DFT results

1. Ba2TaZrO6 (P4/mmm): r2SCAN volume of the conventional unit cell 143.1 Å³, number of formula units Z 1
2. Eu2YAl6Ge6 (No. 162): PBEsol volume of the conventional unit cell 314.0 Å³, number of formula units Z 1, volume per atom 20.93 Å³
3. Ca2TiSiO6 (No. 123): SevenNet-l3i5 (machine-learned potential) volume of the conventional unit cell (10 atoms) 105.3 Å³
4. Au (R-3m): EAM (force field) volume of the conventional unit cell (hexagonal axes, 9 atoms) 151.6 Å³, volume per atom 16.84 Å³
5. TaNbO4 (No. 31): MACE-MPA-0 (machine-learned potential) volume of the conventional unit cell 146.0 Å³, number of formula units Z 2
6. Ba5Sr2O5(O2)2 (No. 139): HSEsol volume of the conventional unit cell 574.1 Å³, number of formula units Z 2
7. HfTaTi2N2 (Pm): HSE06 volume of the conventional unit cell (Z = 1) 78.83 Å³, volume per atom 13.14 Å³
8. Ga3Al4N7 (R3m): PET-MAD-S 1.6+D3(BJ) (machine-learned potential) volume of the conventional unit cell (hexagonal axes) 451.1 Å³, number of atoms in the cell 42, volume per atom 10.74 Å³
9. Ba3In2O5F2 (No. 139): r2SCAN volume of the conventional unit cell 400.9 Å³, number of formula units Z 2
10. Rb2UHfS6 (No. 166): r²SCAN+rVV10 volume of the conventional unit cell (hexagonal axes, 60 atoms) 1639 Å³
11. Ti2SiWC4 (P3m1): MACE-MPA-0 (machine-learned potential) volume of the conventional unit cell (16 atoms) 198.1 Å³
12. AlIn2GaO6 (R3): PBE volume of the conventional unit cell (hexagonal axes) 331.2 Å³, number of formula units Z 3
13. ordered Hf0.25Zr0.75S0.25Te1.75 (No. 156): LDA volume of the conventional unit cell 321.9 Å³, number of atoms in the cell 12
14. rutile ZnF2 (No. 136): RPBE volume of the conventional unit cell (Z = 2) 76.92 Å³
15. LaPd2Pt2Ag (Imm2): SevenNet-0 (machine-learned potential) volume of the conventional unit cell 227.1 Å³, number of atoms in the cell 12
16. BiO2 (No. 15): r²SCAN+D4 volume of the conventional unit cell 340.6 Å³, number of atoms in the cell 24